Calculated properties

Crystal; Symmetry; System; Functional; Remark; Result
hexagonal SmRu3B2; #191; -; r2SCAN; -; "shear modulus 110 GPa; Young's modulus 286 GPa; Poisson ratio 0.30; density 9.93 g/cm³; hydrostatic bulk modulus 233 GPa; universal anisotropy index 0.06"
hexagonal LaCu2 (10-11)/tetragonal Pd4Se (100); -; -; r2SCAN+rVV10; -; "work of separation 3.65 J/m²; shortest distance across 2.44 Å; contact potential -1.69 eV"
In2GeTe; I-42d; at 600 K; r2SCAN+rVV10; -; "cubic forces at classical thermal displacements percent of harmonic 28; four phonon percent of heat carrying phonons scattering 33; tunnelling percent of conductivity 6"
tetragonal Ca4La4IrRu; #139; +0.5% (001) biaxial strain; PBEsol; without LO-TO splitting; highest zone-center phonon 217 cm⁻¹
orthorhombic Y6Co2Ga; #71; Al in dilute solid solution; r2SCAN; "it replaces Ga; with a chemical potential of -1.67 eV for the replaced atom"; heat of solution from its element -1.30 eV
monoclinic Ta2RuPt6; #12; -; r2SCAN; -; "states at Fermi level with spin-orbit coupling 0.54 per eV per atom; cohesive energy with spin-orbit coupling 6.38 eV/atom"
monoclinic CaCu3Ga2Ru2O12; #12; -; r2SCAN+U; -; formation energy -1.6 eV per atom
Mg2Zn2Ta2O9; P-3c1; -; r2SCAN; -; "density 7.01 g/cm³; energy above competing phases 28 meV/atom; cohesive energy 5.89 eV/atom"
monoclinic GeS (germanium monosulfide); #11; conduction-band electrons; r2SCAN+SOC; The undoped crystal's own electrons and holes change the coefficient by 10 μV/K or more up to 10¹⁹ per cm³ at 600 K and up to 10¹⁹ at 900 K, and the second set's often at heavier doping and lower temperature too. Those values hang on the gap, and on giving electrons and holes the same relaxation time. r2SCAN usually makes a gap too narrow. HSE06 gives these bands a gap of 0.47 eV; "Seebeck coefficient at 300 K (doping 1e+18 per cm³) -326 μV/K; Seebeck coefficient at 300 K (doping 1e+19 per cm³) -149 μV/K; Seebeck coefficient at 300 K (doping 1e+20 per cm³) -43 μV/K"
RhIrP6; C2/m; -; HSE06; -; "calculated least direct gap 0.51 eV; calculated band gap with spin-orbit coupling 0.28 eV; calculated least direct gap with spin-orbit coupling 0.54 eV"
orthorhombic Na3LiP2O7; #20; -; GW (G0W0 from r2SCAN); -; calculated band gap 8.9 eV
RbBiF6; R-3; -; r2SCAN+SOC; -; "valence spin splitting 0.00 meV; valence spin splitting coefficient α 0.00 eV Å; conduction spin splitting 0.00 meV; conduction spin splitting coefficient α 0.00 eV Å"
tetragonal CaNiGa3; #107; -; r2SCAN; -; "wavelength (dip in reflectance) 460 nm; reflectance (dip in reflectance) 43 %"
CuP2Se; Pbca; I on Se's site; r2SCAN+rVV10 with HSE06 band edges; -; "transition level above valence band (+1/0) 0.61 eV; transition level below conduction band (+1/0) 0.85 eV"
monoclinic BiZrS2; #15; -; r2SCAN; -; "colour CIELAB (L*) 66; colour CIELAB (a*) 8; colour CIELAB (b*) 1; colour CIELAB (C*) 8"
tetragonal LaRhGa3; #107; -; PBEsol; -; formation energy -0.7 eV per atom